First-principles data

Q: What does r²SCAN+U give for Na3V3O8 [C2/m]?
A: The formation energy per atom is -2.40 eV atom⁻¹.

Task: estimate the r2SCAN meta-GGA result for Al and Ta on each other's sites in AlTaO4 [C2/m] (charge: 0).
Answer: antisite pair formation energy (nearby sites) 2.16 eV

Q: What does r2SCAN meta-GGA give for MgPa4O10 [I4/m]?
A: The calculated VBM–CBM gap is 0.00 eV.

Q: What does r2SCAN meta-GGA give for tetragonal Ag2InAlSe4 [I-4, #82]?
A: The density is 5.31 g/cm3, the decomposition energy ΔEd (compound minus competing phases) is 1 meV per atom and the atomization energy per atom is 3.37 eV atom⁻¹.

Task: estimate the r2SCAN meta-GGA result for tetragonal HfCo2P2 [I4/mmm, #139].
Answer: ħω_p (intraband, unscreened) 2.88 eV, lowest bare plasma energy over all polarisations 2.57 eV, energy of the lowest-lying plasmon 21.62 eV, solar absorptance of an opaque sample 45 %, visible transmittance T_vis at a film thickness of 10 nm 25 % and width of the hyperbolic frequency range 0.00 eV

Q: What does r2SCAN meta-GGA give for Pd3CuZn6 [P21/m]?
A: The ρ × λ (worst axis) is 15.7 ×10⁻¹⁶ Ω m².

Q: What does r²SCAN+rVV10 give for monoclinic RbSiH [P21/m, #11]?
A: The hull distance is 41 meV per atom, the atomization energy per atom is 2.82 eV atom⁻¹ and the density is 2.68 g/cm3.

Task: estimate the r²SCAN+U result for monoclinic KSr2NpBr8 [P2/m, #10].
Answer: spontaneous magnetization 0.10 T

Task: estimate the N12 result for tetragonal Ti2CuGe [P4/mmm, #123].
Answer: cell volume per atom 14.4 Å^3/atom

Q: What does r2SCAN meta-GGA give for hexagonal WRu7 [P-6m2, #187]?
A: The ΔSC is 0.35 meV, the spread in the pairing gap Δ is 45 %, the λL is 41 nm, the coherence length is 180 nm, the Sommerfeld constant γ including the electron-phonon factor (1 + λ) is 25 mJ/(K² mol of formula units) and the D(EF) including both spins is 0.87 per eV per atom.

Q: What does r²SCAN+D3(BJ) give for La incorporated on the Sr sublattice (La_Sr) in trigonal Na2SrO2 [P-3m1, #164] (site fraction 1/6)?
A: The substitution energy E_sub is 0.44 eV.

Task: estimate the HSE06 hybrid DFT result for a Ga–vacancy defect pair (Ga_Cd–V_Cd) in cubic CdTe.
Answer: Eb (positive means attraction) for (Ga_Cd–V_Cd) (q = +1) formed from Ga_Cd (q = +1) + V_Cd (q = 0) 0.23 eV and Eb (positive means attraction) for (Ga_Cd–V_Cd) (q = -1) formed from Ga_Cd (q = +1) + V_Cd (q = -2) 0.66 eV

Task: estimate the r2SCAN meta-GGA result for tetragonal La5Ni2Sb [I4/mcm, #140].
Answer: PDOS(EF) of lanthanum 5d orbitals per eV per atom of La 0.95, PDOS(EF) of lanthanum 4f orbitals per eV per atom of La 0.10, PDOS(EF) of nickel 3d orbitals per eV per atom of Ni 0.35, PDOS(EF) of antimony 5s orbitals per eV per atom of Sb 0.033 and PDOS(EF) of antimony 5p orbitals per eV per atom of Sb 0.16

Task: estimate the r²SCAN+rVV10 with HSE06 band edges result for a Te-on-Cd antisite (Te_Cd) in trigonal CdZnTe2 [P3m1, #156] (remark: further charges may be stable).
Answer: emission bandwidth at 300 K for hole capture by a center of charge -2 0.30 eV

Task: estimate the DFT (PBEsol) result for hexagonal WNi7 [P-6m2, #187] (remark: without LO-TO splitting).
Answer: ω_max(Γ) 301 cm⁻¹

Q: What does DFT (PBEsol) give for L12 PdAu3 [Pm-3m]?
A: The electron-phonon coupling constant λ is 0.115 and the electronic MFP λe (T = 300 K) is 40.73 nm.

Q: What does DFT (PBEsol) give for LaCo2 [Fd-3m] (spins ferromagnetic)?
A: The cell volume per atom is 15.1 Å^3/atom.

Q: What does r2SCAN meta-GGA give for tetragonal CoIrAl2 [P4/mmm, #123] (remark: metallic, and in good metals electrons carry most of the heat)?
A: The K/G is 1.57, the vl is 6.27 km/s, the shear wave velocity is 3.68 km/s, the average speed of sound is 4.08 km/s, the Debye temperature is 524 K and the amorphous limit of the lattice thermal conductivity is 1.4 W m⁻¹ K⁻¹.

Task: estimate the r2SCAN meta-GGA result for Zr2TiSi2 [P4/mbm].
Answer: shear modulus 99.2 GPa, Young's modulus 241 GPa, Poisson ratio (ν) 0.21, density 5.35 g/cm3, bulk modulus −V(∂P/∂V) 140 GPa and AU 0.26

Q: What does r²SCAN+rVV10 with dielectric-dependent hybrid r²SCAN band edges give for tetragonal ZnSiAs2 (100) on a cubic Ge (100) substrate, lattice match 3 (remark: this method missed its lab check)?
A: The valence band lineup (ZnSiAs2 measured from Ge) is -0.46 eV and the conduction band lineup (ZnSiAs2 measured from Ge) is 0.70 eV.

In experiments on undoped Mg2SiO4 (forsterite, Pnma), the band gap is 8.7 eV (300 K, normal-incidence specular reflectance).
Task: estimate the optB88-vdW result for Y substituting for Mg (4-fold site) in Mg2SiO4 [Cmc21] (1 in 12).
Answer: calculated largest spacing between adjacent energy levels near the Fermi level 4.548 eV and calculated energy gap between occupied and unoccupied states 0.000 eV

Q: What does r2SCAN meta-GGA give for Zr5B2Te [I4/mcm]?
A: The Zr 4d electron count per atom (filled states) is 3.2, the occupied Zr 4d band centre relative to EF is -1.61 eV, the B 2p electron count per atom (filled states) is 2.5, the occupied B 2p band centre relative to EF is -2.31 eV, the Te 5s electron count per atom (filled states) is 1.5 and the occupied Te 5s band centre relative to EF is -13.01 eV.

Q: What does r2SCAN meta-GGA give for rhombohedral Sr2CaPd9 [R-3m, #166]?
A: The zz component of the Sr electric-field-gradient tensor in its principal axis system is 0.74 ×10²¹ V/m², the asymmetry parameter η of the Sr EFG tensor is 0.00, the modulus of the strontium nuclear quadrupole coupling e²Qq/h is 5.47 MHz, the highest pure quadrupole resonance frequency of strontium is 0.911 MHz, the zz component of the Ca electric-field-gradient tensor in its principal axis system is 3.05 ×10²¹ V/m² and the asymmetry parameter η of the Ca EFG tensor is 0.00.

Task: estimate the r²SCAN+rVV10 result for bcc Ta (100) on a cubic Mg3NF3 (100) substrate.
Answer: shortest interfacial contact distance 2.04 Å and dipole-induced potential shift at the interface 1.84 eV

Task: estimate the r2SCAN meta-GGA result for tetragonal Ce2SnO2 [I4/mmm, #139].
Answer: formation energy per atom -2.74 eV atom⁻¹

Task: estimate the r2SCAN meta-GGA result for orthorhombic Ca2Au4Zn5 [Fmmm, #69].
Answer: ħω_p 4.90 eV, root mean square (RMS) electron velocity on the Fermi surface 6.03 ×10⁵ m/s, product of electrical resistivity ρ and carrier mean free path λ 13.5 ×10⁻¹⁶ Ω m², lowest Drude plasma frequency 4.61 eV, plasma frequency along the direction where it is highest 5.35 eV and electrical resistivity times electron mean free path (ρ·λ) for transport along the best axis 11.1 ×10⁻¹⁶ Ω m²

Q: What does HSE06+SOC give for the interface of InP with GaAs1−xSbx (x = 0.25), (001) orientation, at the in-plane lattice constant of InP?
A: The conduction band lineup (GaAs0.75Sb0.25 measured from InP) is -0.055 eV, the valence band lineup (InP measured from GaAs0.75Sb0.25) is -0.729 eV, the calculated bandgap of InP is 1.384 eV and the calculated bandgap of GaAs0.75Sb0.25 is 0.600 eV.

Q: What does r²SCAN+rVV10 give for rhombohedral ZrS2Br12 [R-3m, #166]?
A: The valence-band separation Ev1 − Ev2 is 0.03 eV.

Task: estimate the r2SCAN meta-GGA result for cubic SrMg [Pm-3m, #221].
Answer: superconducting Tc (mu* = 0.10) 0.10 K and superconducting Tc (mu* = 0.16) 0.00 K

Q: What does r2SCAN meta-GGA give for SnPb2SiO8 [C2/m]?
A: The density is 8.047 g/cm3, the nearest-neighbor distance averaged over all atoms is 1.918 Å, the a-axis lattice constant is 9.345 Å, the b lattice parameter is 6.319 Å, the lattice parameter c is 4.817 Å and the conventional-cell β is 90.44 deg.

Task: estimate the r2SCAN meta-GGA result for the (110) surface of Ni2NbSn [Fm-3m] (ending in Ni2NbSn over Ni2NbSn).
Answer: out-of-plane displacement of outer nickel atoms (positive away from the slab centre) -0.21 Å, out-of-plane displacement of outer niobium atoms (positive away from the slab centre) -0.07 Å and out-of-plane displacement of outer tin atoms (positive away from the slab centre) 0.33 Å

Q: What does r²SCAN+SOC give for monoclinic BaFe2S3 [Pm, #6]?
A: The magnetocrystalline anisotropy K is 0.13 MJ/m³ and the anisotropy energy E_ani is 0.053 meV per magnetic atom.